First-principles data

Bi3O2S3 (I4/mmm), holes
functional: HSE06 + spin-orbit coupling
thermopower S with 1e+18 carriers/cm³ at 300 K: 542 μV K⁻¹
thermopower S with 1e+19 carriers/cm³ at 300 K: 355 μV K⁻¹
thermopower S with 1e+20 carriers/cm³ at 300 K: 181 μV K⁻¹
thermopower S with 1e+21 carriers/cm³ at 300 K: 79 μV K⁻¹

Pb2As3O6Br (P21/m), mobile holes (h⁺)
functional: HSE06 + spin-orbit coupling
thermopower S with 1e+18 carriers/cm³ at 300 K: 622 μV K⁻¹
thermopower S with 1e+19 carriers/cm³ at 300 K: 425 μV K⁻¹
thermopower S with 1e+20 carriers/cm³ at 300 K: 233 μV K⁻¹
thermopower S with 1e+21 carriers/cm³ at 300 K: 78 μV K⁻¹

Ag2AuAlF6 (C2/m), electrons
functional: HSE06 + spin-orbit coupling
thermopower S with 1e+18 carriers/cm³ at 300 K: -567 μV K⁻¹
thermopower S with 1e+19 carriers/cm³ at 300 K: -371 μV K⁻¹
thermopower S with 1e+20 carriers/cm³ at 300 K: -190 μV K⁻¹
thermopower S with 1e+21 carriers/cm³ at 300 K: -60 μV K⁻¹

CaGaAlSe4 (P4/nbm), electrons
functional: r²SCAN + spin-orbit coupling
thermopower S with 1e+18 carriers/cm³ at 300 K: -386 μV K⁻¹
thermopower S with 1e+19 carriers/cm³ at 300 K: -206 μV K⁻¹
thermopower S with 1e+20 carriers/cm³ at 300 K: -106 μV K⁻¹
thermopower S with 1e+21 carriers/cm³ at 300 K: -50 μV K⁻¹

YCoO3 (Pnma), electrons
functional: HSE06 + spin-orbit coupling
thermopower S with 1e+18 carriers/cm³ at 300 K: -651 μV K⁻¹
thermopower S with 1e+19 carriers/cm³ at 300 K: -454 μV K⁻¹
thermopower S with 1e+20 carriers/cm³ at 300 K: -263 μV K⁻¹
thermopower S with 1e+21 carriers/cm³ at 300 K: -112 μV K⁻¹

h-BN, mobile holes (h⁺)
functional: r²SCAN + spin-orbit coupling
thermopower S with 1e+18 carriers/cm³ at 300 K: 741 μV K⁻¹
thermopower S with 1e+19 carriers/cm³ at 300 K: 543 μV K⁻¹
thermopower S with 1e+20 carriers/cm³ at 300 K: 345 μV K⁻¹
thermopower S with 1e+21 carriers/cm³ at 300 K: 148 μV K⁻¹

Sb4O5Br2 (P21/c), electron transport
functional: HSE06 + spin-orbit coupling
thermopower S with 1e+18 carriers/cm³ at 300 K: -464 μV K⁻¹
thermopower S with 1e+19 carriers/cm³ at 300 K: -272 μV K⁻¹
thermopower S with 1e+20 carriers/cm³ at 300 K: -118 μV K⁻¹
thermopower S with 1e+21 carriers/cm³ at 300 K: -46 μV K⁻¹

silver cadmium aluminum sulfide AgCd2AlS4 (I-42m), mobile holes (h⁺)
functional: HSE06 + spin-orbit coupling
thermopower S with 1e+18 carriers/cm³ at 300 K: 733 μV K⁻¹
thermopower S with 1e+19 carriers/cm³ at 300 K: 535 μV K⁻¹
thermopower S with 1e+20 carriers/cm³ at 300 K: 340 μV K⁻¹
thermopower S with 1e+21 carriers/cm³ at 300 K: 156 μV K⁻¹

cadmium chloride CdCl2 (R-3m), electron transport
functional: HSE06 + spin-orbit coupling
thermopower S with 1e+18 carriers/cm³ at 300 K: -366 μV K⁻¹
thermopower S with 1e+19 carriers/cm³ at 300 K: -179 μV K⁻¹
thermopower S with 1e+20 carriers/cm³ at 300 K: -53 μV K⁻¹

BaAs2P (C2/m), holes
functional: HSE06 + spin-orbit coupling
thermopower S with 1e+18 carriers/cm³ at 300 K: 475 μV K⁻¹
thermopower S with 1e+19 carriers/cm³ at 300 K: 278 μV K⁻¹
thermopower S with 1e+20 carriers/cm³ at 300 K: 100 μV K⁻¹
thermopower S with 1e+21 carriers/cm³ at 300 K: 46 μV K⁻¹

strontium tantalum oxide SrTa2O6 (P-31m), electron transport
functional: HSE06 + spin-orbit coupling
thermopower S with 1e+18 carriers/cm³ at 300 K: -664 μV K⁻¹
thermopower S with 1e+19 carriers/cm³ at 300 K: -466 μV K⁻¹
thermopower S with 1e+20 carriers/cm³ at 300 K: -274 μV K⁻¹
thermopower S with 1e+21 carriers/cm³ at 300 K: -121 μV K⁻¹

GaGeF5 (Immm), mobile holes (h⁺)
functional: HSE06 + spin-orbit coupling
thermopower S with 1e+18 carriers/cm³ at 300 K: 666 μV K⁻¹
thermopower S with 1e+19 carriers/cm³ at 300 K: 468 μV K⁻¹
thermopower S with 1e+20 carriers/cm³ at 300 K: 274 μV K⁻¹
thermopower S with 1e+21 carriers/cm³ at 300 K: 105 μV K⁻¹

AgIn3Se5 (P1), holes
functional: r²SCAN + spin-orbit coupling
remark: The undoped crystal's own electrons and holes change the coefficient by 10 μV/K or more up to 10¹⁸ per cm³ at 900 K, and the second set's often at heavier doping and lower temperature too. Those values hang on the gap, and on giving electrons and holes the same relaxation time. r2SCAN usually makes a gap too narrow. HSE06 gives these bands a gap of 1.28 eV
thermopower S with 1e+18 carriers/cm³ at 300 K: 468 μV K⁻¹
thermopower S with 1e+19 carriers/cm³ at 300 K: 280 μV K⁻¹
thermopower S with 1e+20 carriers/cm³ at 300 K: 143 μV K⁻¹
thermopower S with 1e+21 carriers/cm³ at 300 K: 59 μV K⁻¹

gold phosphide Au3P11 (Cm), mobile holes (h⁺)
functional: HSE06 + spin-orbit coupling
thermopower S with 1e+18 carriers/cm³ at 300 K: 353 μV K⁻¹
thermopower S with 1e+19 carriers/cm³ at 300 K: 166 μV K⁻¹
thermopower S with 1e+20 carriers/cm³ at 300 K: 51 μV K⁻¹

TlHgCl3 (Pnma), holes
functional: r²SCAN + spin-orbit coupling
thermopower S with 1e+18 carriers/cm³ at 300 K: 622 μV K⁻¹
thermopower S with 1e+19 carriers/cm³ at 300 K: 424 μV K⁻¹
thermopower S with 1e+20 carriers/cm³ at 300 K: 228 μV K⁻¹
thermopower S with 1e+21 carriers/cm³ at 300 K: 74 μV K⁻¹

Sr6TeSe2S3 (C2/m), mobile holes (h⁺)
functional: r²SCAN + spin-orbit coupling
thermopower S with 1e+18 carriers/cm³ at 300 K: 460 μV K⁻¹
thermopower S with 1e+19 carriers/cm³ at 300 K: 269 μV K⁻¹
thermopower S with 1e+20 carriers/cm³ at 300 K: 113 μV K⁻¹
thermopower S with 1e+21 carriers/cm³ at 300 K: 26 μV K⁻¹